Calculations on CuReO$_4$ (copper(I) perrhenate) [I4$_1$cd, #110] with HSE yield a unit cell volume (Z = 16) of 1532 Å³.

Calculations on TaRu3Al2 [P4/mmm] with MS-B86bl yield a cell volume V of 85.22 Å³ and a number of formula units Z of 1.

Calculations on ScTiCo$_4$Ga$_6$ [Amm2, #38] with SCAN+rVV10 yield a cell volume (Z = 2) of 332.2 Å³ and a volume per atom of 13.84 Å³.

Calculations on InB$_2$Sb$_3$ [P3m1, #156] with r²SCAN yield a cell volume (Z = 2) of 284.0 Å³.